First-principles data

- CuInGeO4 [R3m]: r²SCAN volume of the unit cell (hexagonal axes) 269.0 Å³, number of formula units Z 3, volume per atom 12.81 Å³
- cubic perovskite SrSnO₃: SCAN volume of the unit cell 66.82 Å³, number of atoms in the cell 5, volume per atom 13.36 Å³
- Fe1 O9 Re2 Sr3 [P6₃mc]: PBE+U volume of the unit cell (Z = 2) 393.0 Å³, volume per atom 13.10 Å³
- Cs2 Se2 Te1 [Cmc2₁]: r²SCAN+rVV10 volume of the unit cell 769.4 Å³, number of atoms in the cell 20
- CoF2 [P42/mnm]: SevenNet-0 (machine-learned potential) volume of the unit cell (Z = 2) 72.80 Å³
- Co1 O1 [P4₂/mnm]: r²SCAN+U+rVV10 volume of the unit cell (8 atoms) 99.20 Å³
- TaGaF5 [Immm]: PBE+D3(BJ) volume of the unit cell (14 atoms) 287.5 Å³
- Mo6 Ta1 V1 [Cmmm]: r²SCAN volume of the unit cell 249.3 Å³, number of atoms in the cell 16
- Cd1 Te1: LDA volume of the unit cell (Z = 4) 263.4 Å³
- HgIn4As4Se [R3m]: r²SCAN+rVV10 volume of the unit cell (hexagonal axes) 850.5 Å³, number of formula units Z 3
- Mg1 S3 Se2 Zn4 [I-4m2]: GGA-PBEsol volume of the unit cell 421.9 Å³, number of formula units Z 2, volume per atom 21.09 Å³
- PbTiO3 [R3m]: GGA-PBEsol volume of the unit cell (hexagonal axes, 15 atoms) 184.7 Å³
- ZrVSb [I4/mmm]: r²SCAN volume of the unit cell (Z = 4) 234.1 Å³
- In1 W1 [Pm-3m]: GGA-PBE volume of the unit cell 36.65 Å³, number of formula units Z 1
- C3 W2 Zr2 [R3m]: PET-OMat-S (machine-learned potential) volume of the unit cell (hexagonal axes) 269.6 Å³, number of formula units Z 3, volume per atom 12.84 Å³
- Si1 Zr2 [I4/mcm]: GGA-PBE volume of the unit cell (12 atoms) 232.9 Å³